- BaPb (Cmcm): r²SCAN logarithmic moment ω_log of the Eliashberg spectral function at the r2SCAN level 7.0 meV, λ × mean-squared phonon energy 12 meV²